Calculated properties

According to DFT (r2SCAN), La3Au4Zn2 (C2/m) has an absorption of a small sphere in water (400 to 700 nm) of 31 μm²/μm³ and an absorption of a small sphere in water (700 to 1350 nm) of 4.1 μm²/μm³.

According to r2SCAN+rVV10, C16H4AgCl4N8 (I41/a) has an absorption of a small sphere in water (400 to 700 nm) of 13 μm²/μm³ and an absorption of a small sphere in water (700 to 1350 nm) of 6.4 μm²/μm³.

At the DFT (r2SCAN) level, Pt<sub>2</sub>SrP (P6<sub>2</sub>22, hexagonal) shows an absorption of a small sphere in water (400 to 700 nm) of 17 μm²/μm³ and an absorption of a small sphere in water (700 to 1350 nm) of 6.0 μm²/μm³.

At the DFT (r2SCAN) level, Ga<sub>2</sub>AuBaGe (I-4m2, tetragonal) shows an absorption of a small sphere in water (400 to 700 nm) of 16 μm²/μm³ and an absorption of a small sphere in water (700 to 1350 nm) of 4.8 μm²/μm³.

At the DFT (r2SCAN) level, Sn<sub>2</sub>Hf<sub>5</sub> (Cmcm, orthorhombic) shows an absorption of a small sphere in water (400 to 700 nm) of 16 μm²/μm³ and an absorption of a small sphere in water (700 to 1350 nm) of 5.6 μm²/μm³.

At the r2SCAN+rVV10 level, AgNb2Se4 (P3m1) shows an absorption of a small sphere in water (400 to 700 nm) of 8.4 μm²/μm³ and an absorption of a small sphere in water (700 to 1350 nm) of 2.9 μm²/μm³.

At the DFT (r2SCAN) level, Hf2ZrIr3 (Cmmm) shows an absorption of a small sphere in water (400 to 700 nm) of 17 μm²/μm³ and an absorption of a small sphere in water (700 to 1350 nm) of 4.8 μm²/μm³.

According to DFT (r2SCAN), body-centered cubic V has an absorption of a small sphere in water (400 to 700 nm) of 10 μm²/μm³ and an absorption of a small sphere in water (700 to 1350 nm) of 6.9 μm²/μm³.

According to DFT (r2SCAN), Y3MgRhIr2Sn2 (Amm2) has an absorption of a small sphere in water (400 to 700 nm) of 15 μm²/μm³ and an absorption of a small sphere in water (700 to 1350 nm) of 6.0 μm²/μm³.

According to DFT (r2SCAN), AuAgSr<sub>4</sub> (P4/mmm, tetragonal) has an absorption of a small sphere in water (400 to 700 nm) of 65 μm²/μm³ and an absorption of a small sphere in water (700 to 1350 nm) of 7.6 μm²/μm³.

At the r2SCAN+rVV10 level, La3Se2S (P-3m1) shows an absorption of a small sphere in water (400 to 700 nm) of 39 μm²/μm³ and an absorption of a small sphere in water (700 to 1350 nm) of 15 μm²/μm³.

According to DFT (r2SCAN), NiSc<sub>2</sub>Y (Immm, orthorhombic) has an absorption of a small sphere in water (400 to 700 nm) of 21 μm²/μm³ and an absorption of a small sphere in water (700 to 1350 nm) of 8.1 μm²/μm³.

At the DFT (r2SCAN) level, ScNi6B4 (I-42m) shows an absorption of a small sphere in water (400 to 700 nm) of 17 μm²/μm³ and an absorption of a small sphere in water (700 to 1350 nm) of 4.2 μm²/μm³.

According to DFT (r2SCAN), Al<sub>3</sub>Ag<sub>7</sub> (Pmm2, orthorhombic) has an absorption of a small sphere in water (400 to 700 nm) of 10 μm²/μm³ and an absorption of a small sphere in water (700 to 1350 nm) of 2.3 μm²/μm³.

According to DFT (r2SCAN), RuMo<sub>4</sub>V<sub>5</sub> (P4/mmm, tetragonal) has an absorption of a small sphere in water (400 to 700 nm) of 9.4 μm²/μm³ and an absorption of a small sphere in water (700 to 1350 nm) of 3.6 μm²/μm³.

At the DFT (r2SCAN) level, ScRhPdBi (F-43m) shows an absorption of a small sphere in water (400 to 700 nm) of 15 μm²/μm³ and an absorption of a small sphere in water (700 to 1350 nm) of 7.3 μm²/μm³.